Computed values

crystal & space group & system & theory & remark & result \\
\hline
Ti8RhPd3 & P4/mmm & - & DFT (r2SCAN) & - & Drude plasma energy ħΩ_p 3.90 eV; Fermi velocity v$_{F}$ (rms) 3.93 ×10⁵ m/s; electrical resistivity times electron MFP 13.3 ×10⁻¹⁶ Ω m²; smallest principal plasma frequency 2.65 eV; maximum Drude plasma frequency 4.40 eV; resistivity–mean free path product along the best axis 10.4 ×10⁻¹⁶ Ω m² \\
K$_{3}$OI(100) (Pm$\bar{3}$m) grown on La$_{2}$Si$_{2}$O$_{7}$(011) (P2$_{1}$/c) & - & - & r2SCAN+rVV10 & - & work of separation W$_{sep}$ 1.81 J/m2; shortest interatomic distance across the interface 2.18 angstrom \\
ScNb$_{4}$Te$_{8}$ & P6$_{3}$/mmc & - & r2SCAN+rVV10 & - & magnetization M 0.00 Bohr magnetons per atom \\
HfRh$_{3}$B & Pm$\bar{3}$m & - & DFT (r2SCAN) & - & pressure shift rate of the highest-frequency vibrational mode 5.0 cm-1/GPa; Grüneisen parameter of the highest-frequency mode 2.13; γ$_{min}$ for phonon modes with ω ≥ 50 cm-1 1.6; bulk modulus 243 GPa \\
C$_{10}$H$_{18}$Cl$_{3}$N$_{2}$O$_{5}$Tb & P$\bar{1}$ & - & r2SCAN+rVV10 & 4f levels left out & E above hull 136 meV/atom; mass density 2.10 g cm⁻³ \\
lutetium oxysulfide & P$\bar{3}$m1 & - & DFT (r2SCAN) & - & VB1–VB2 splitting 0.00 eV \\
RhTaO$_{4}$ & P2/c & - & DFT (r2SCAN) & - & VB1–VB2 splitting 0.36 eV \\
(11$\bar{1}$)-oriented Ba$_{3}$Al$_{2}$S$_{6}$ surface & C2/c & terminated by BaS over S, from the bulk band edges & r2SCAN+rVV10 & - & surface electron affinity 1.78 eV \\
LuTiN$_{2}$ & R$\bar{3}$m & lattice parameters set to YTiN$_{2}$ values & hybrid DFT (HSE06) & without LO-TO splitting & highest-frequency Γ mode without LO–TO splitting 589 cm⁻¹ \\
BiMoO$_{3}$ & P1 & - & r2SCAN+rVV10 & the magnetic order is undecided & largest atomic magnetic moment 0.25 Bohr magnetons; net magnetization 0.01 T; magnitude of the spin polarization at the Fermi level 11 %; magnetic energy difference ΔE = E$_{other}$ − E$_{FM}$ (lowest-energy other order) -1 meV per magnetic atom \\
DyFeO3 & R3c & - & DFT (r2SCAN) & - & energy relative to competing phases 50 meV/atom \\
BaCo$_{2}$Si$_{2}$O$_{7}$ & C2/c & - & r2SCAN+U shifted to the HSE06 gap & - & refractive index in the long-wavelength limit 1.72; ε$_{inf}$ 2.97; real refractive index (589 nm) 1.74; birefringence Δn at long wavelengths 0.022; birefringence at 589 nm 0.023; Abbe no. 51 \\
Sr$_{2}$MgCdAs$_{2}$Se & P6$_{3}$mc & - & DFT (r2SCAN) & - & mass density 4.72 g cm⁻³; energy relative to competing phases 29 meV/atom; E$_{coh}$ per atom 3.44 eV/atom \\
ScIn$_{2}$SiS$_{2}$ & C2/c & - & BEEF-vdW & - & density of states N(E) averaged over approximately E$_{F}$ ± 0.4 eV 0.219 states/eV per atom \\
La$_{2}$Au$_{4}$GaGe$_{3}$ & P$\bar{4}$m2 & - & DFT (r2SCAN) & - & shear modulus G 35.1 GPa; tensile modulus 94.5 GPa; Poisson's ratio σ 0.35; mass density 10.7 g cm⁻³; bulk modulus 102 GPa; A^U 0.40 \\
Na2TiFCl4 & P4/mmm & - & hybrid DFT (HSE06) & - & formation enthalpy -2.17 eV/atom \\